First-principles data

DFT-HSE06 run on tetragonal CuAgBaAs2 [P4/nmm, tetragonal] finished: unit cell volume = 215.1 Å³, number of atoms in the cell = 10
DFT-r2SCAN run on tetragonal GaCr2V [P42/mmc, tetragonal] finished: conventional cell volume (8 atoms) = 108.0 Å³
DFT-r2SCAN run on orthorhombic CoY2Ge [Amm2, orthorhombic] finished: conventional cell volume (Z = 2) = 176.8 Å³
DFT-r2SCAN run on orthorhombic HfSi2 (hafnium disilicide) [Fddd, orthorhombic] finished: volume of the unit cell = 383.1 Å³, number of formula units Z = 8
r²SCAN+D3(BJ) run on rhombohedral CdTe (cadmium(II) telluride) [R-3m, rhombohedral] finished: unit cell volume (hexagonal axes) = 392.7 Å³, number of formula units Z = 6, volume per atom = 32.73 Å³
DFT-r2SCAN run on tetragonal SnAu2Th2 [P4/mbm, tetragonal] finished: conventional cell volume = 255.8 Å³, number of atoms in the cell = 10
DFT-PBE run on MoAl2 [P4/mmm] finished: unit cell volume = 57.49 Å³, number of formula units Z = 1
DFT-r2SCAN run on trigonal Cu2EuCaAs2 [P-3m1, trigonal] finished: volume of the unit cell = 122.6 Å³, number of formula units Z = 1